First-principles data

Calculations on intermetallic Ca2IrGa (space group R3m) with r2SCAN+rVV10 yield an average Bader charge of Ca of 1.13 e, an average Bader charge of Ir of -2.19 e and an average Bader charge of Ga of -0.08 e.
With hybrid DFT (HSE06), we obtain for Cd4Hg2SeSTe4 (space group C222) ((001) plane strained biaxially by -0.5%) a calculated direct gap E_g,dir of 0.759 eV, an energy difference ΔE with respect to the unstrained lattice of 0.281 meV per atom and an avg. in-plane stress (+ = tension) of -0.223 GPa.
With DFT (r2SCAN), we obtain for SrPtSn3 (space group I4mm) a Pt–Sn nearest-neighbor distance of 2.60 Å and a Sr–Sn nearest-neighbor distance of 3.55 Å.
Calculations on Na2GeN2 (space group I4/mmm) ((100) plane strained biaxially by +1.5%) with hybrid DFT (HSE06) yield a calculated direct gap E_g,dir of 1.557 eV, an energy difference ΔE with respect to the unstrained lattice of 2.755 meV per atom and an avg. in-plane stress (+ = tension) of 1.725 GPa.
Calculations on the (101) surface plane of Ti3Pt4Bi2Sb2 (titanium platinum bismuth antimonide) (space group I-42m) (outermost layer half a plane of Bi, subsurface Pt) with DFT (r2SCAN) yield an outward displacement of the outermost Bi atoms relative to the slab centre of -0.12 Å.
Calculations on CoSn6Sb (cobalt tin antimonide) (space group C2/m) with DFT (r2SCAN) yield a Co 3d partial density of states at the Fermi level per eV per Co atom of 0.47, a Sn 5s partial density of states at the Fermi level per eV per Sn atom of 0.040, a Sn 5p partial density of states at the Fermi level per eV per Sn atom of 0.31, a Sb 5s partial density of states at the Fermi level per eV per Sb atom of 0.049 and a Sb 5p partial density of states at the Fermi level per eV per Sb atom of 0.13.
Calculations on intermetallic BaMgTl (space group P4/nmm) with DFT (r2SCAN) yield an absorptive part of the interband relative permittivity at 3 eV of 13 and an absorptive part of the interband relative permittivity at 5 eV of 3.6.
Calculations on Hf2ZrSe (space group Cmcm) with DFT (r2SCAN) yield a bare conduction-electron plasma energy E_p of 2.95 eV, an unscreened plasma energy (minimum over polarisation directions) of 2.56 eV, a lowest-energy plasmon of 18.96 eV, a solar absorptance of an opaque sample of 43 %, a fraction of daylight transmitted by a 10-nm-thick film of 21 % and a bandwidth of hyperbolic dispersion of 0.00 eV.
Calculations on Sr2ZnNi2(PO4)4 (space group P1) with r2SCAN+U yield a single-crystal elastic constant C44 of 42.9 GPa, a single-crystal elastic constant C55 of 41.8 GPa, a single-crystal elastic constant C66 of 38.3 GPa, a single-crystal elastic constant C14 of 3.7 GPa, a single-crystal elastic constant C15 of 6.0 GPa and a single-crystal elastic constant C16 of 8.3 GPa.
With SevenNet-l3i5 (machine-learned potential), we obtain for intermetallic Ag8Fe (space group I4/mmm) (remark: not the ground state) a stiffness matrix element C44 of 37.20 GPa, a Poisson's ratio (Voigt–Reuss–Hill average) of 0.382, a longitudinal acoustic velocity (polycrystalline average) of 3.807 km s⁻¹, a transverse wave speed c_T in a polycrystalline solid of 1.663 km s⁻¹ and a Debye temperature from elastic wave velocities of 215.2 K.
Calculations on TlHgSbS3 (space group P21/m) with r2SCAN+rVV10 yield a V_zz at the Tl nucleus of 5.91 ×10²¹ V/m², a V_zz at the Sb nucleus of -23.7 ×10²¹ V/m², a quadrupole asymmetry parameter for antimony of 0.01, an absolute value of eQV_zz/h at the antimony nucleus of 311 MHz and a highest Sb NQR frequency of 93.3 MHz.
Calculations on Ba2LaF7 (barium lanthanum fluoride) (space group Immm) with PBE0 yield a volume per atom of 17 Å3/atom.
Calculations on CrW2O6 (chromium tungsten oxide) (space group P3) with r2SCAN+U yield an average Bader charge of Cr of 1.87 e, an average Bader charge of W of 2.74 e and an average Bader charge of O of -1.22 e.
With DFT (r2SCAN), we obtain for CaZrS3 (calcium zirconium sulfide) (space group Pnma) a hole effective mass along the c axis of 0.79 mₑ, a m_h* (∥ a) of 0.96 mₑ and a b-axis hole mass m_h,b of 1.3 mₑ.
With DFT (r2SCAN), we obtain for Cu3Pd4O12 (copper palladium oxide) (space group Im-3) a bare conduction-electron plasma energy E_p of 2.25 eV, a lowest-energy plasmon of 7.42 eV, a solar absorptance of an opaque sample of 61 %, a fraction of daylight transmitted by a 10-nm-thick film of 37 % and an average interband ε₂ between 800 and 2500 nm of 9.3.
Calculations on Sc3Hf2Zn3 (space group Immm) with DFT (r2SCAN) yield a L* (CIELAB colour) of 77, a CIELAB a* of -1, a CIE b* of 1 and a CIELAB chroma C* of 1.
Calculations on Ta–Te–O glass (15.7 at.% Ta, 15.1 at.% Te and 69.3 at.% O) with r2SCAN+rVV10 (remark: a learned potential made the glass) yield an average O Born effective charge Z* of -2.42 e, an average Ta Born effective charge Z* of 6.37 e and an average Te Born effective charge Z* of 4.39 e.
With hybrid DFT (HSE06), we obtain for BaFe(PO4)2 (space group C2/m) a size of the largest magnetic moment inside any iron atomic sphere of 3.68 Bohr magnetons.
Calculations on MnTa3S6 (manganese tantalum sulfide) (space group P6322) with r2SCAN + SOC yield a magnetocrystalline anisotropy K of -0.34 MJ/m³, a magnetocrystalline anisotropy energy of -0.39 meV per magnetic atom and a spin magnetization of 0.27 T.
With DFT (PBEsol), we obtain for RbMg4Sb3 (rubidium magnesium antimonide) (space group P4/mmm) (at p = 8 GPa) (remark: doubtful: the gap is so narrow that the bands may be crossed or inverted) a calculated direct gap E_g,dir of 0.253 eV.
With DFT (r2SCAN), we obtain for Y2PdZn4Ga3 (space group P-4m2) an Y 4d partial density of states at the Fermi level per eV per Y atom of 0.87, a Pd 4d partial density of states at the Fermi level per eV per Pd atom of 0.28, a Zn 3d partial density of states at the Fermi level per eV per Zn atom of 0.016, a Ga 4s partial density of states at the Fermi level per eV per Ga atom of 0.030 and a Ga 4p partial density of states at the Fermi level per eV per Ga atom of 0.44.
With r2SCAN+U, we obtain for Sr3Mn2CmO8 (space group Amm2) a volume per atom of 13 Å3/atom.
Calculations on RbGeVBr6 (space group P312) with r2SCAN+U+rVV10 yield a calculated band gap E_g of 0.6 eV.
With hybrid DFT (HSE06), we obtain for the H interstitial in La5O2NS4 (space group C2/m) a (+/-) thermodynamic transition level above the valence band edge of 1.81 eV and a (+/-) thermodynamic transition level below the conduction band edge of 0.46 eV.
With DFT (r2SCAN), we obtain for intermetallic Sc2MoMn3 (space group C2/m) a logarithmic volume derivative of the magnetic moment of 1.50 and a hydrostatic bulk modulus of 75.7 GPa.
Calculations on Cd vacancy in CdZnTe2 (space group Cm) (site 2a at 0.24 0 0.91) with r2SCAN+rVV10 with HSE06 band edges (remark: further charges may be stable) yield a (-/2-) thermodynamic transition level above the valence band edge of 0.72 eV and a (-/2-) thermodynamic transition level below the conduction band edge of 1.11 eV.
With DFT (r2SCAN), we obtain for Ti2AlN (space group P63/mmc) a per cent change in a-axis length for a unit-cell volume change of 1 per cent of 0.33 and a Δc/c_0 in percent at a ΔV/V_0 of 1% of 0.34.
Calculations on intermetallic CoPd5Cu4 (space group P4/mmm) with DFT (r2SCAN) yield a magnetic moment at the Co site of 2.29 Bohr magnetons.
Calculations on Y3InS6 (yttrium indium sulfide) (space group Cmc21) (uniaxial [100] strain of -0.75%) with DFT (PBEsol) yield an electron effective mass of 0.80 mₑ.
With optB86b-vdW, we obtain for Bi2Sn3Se6 (space group R-3m) an enthalpy of formation of -0.4 eV/atom.
Calculations on intermetallic Zr2VFe3 (space group P63/mmc) with DFT (PBEsol) yield a bulk modulus K of 178 GPa.
With r2SCAN + SOC, we obtain for n-type conduction in Sc3TlC (scandium thallium carbide) (space group Pm-3m) (remark: The undoped crystal's own electrons and holes change the coefficient by 10 μV/K or more up to 10²⁰ per cm³ at 300 K, up to 10²⁰ at 600 K and up to 10²¹ at 900 K, and the second set's often at heavier doping and lower temperature too. Those values, of which some even have their sign reversed, hang on the overlap, and on giving electrons and holes the same relaxation time. r2SCAN can close a real gap. HSE06 gives these bands no gap) a thermoelectric power (TEP) at 600 K with doping of 1e+18 per cubic centimetre of -2 μV/K, a thermoelectric power (TEP) at 600 K with doping of 1e+19 per cubic centimetre of -6 μV/K, a thermoelectric power (TEP) at 600 K with doping of 1e+20 per cubic centimetre of -46 μV/K and a thermoelectric power (TEP) at 600 K with doping of 1e+21 per cubic centimetre of -109 μV/K.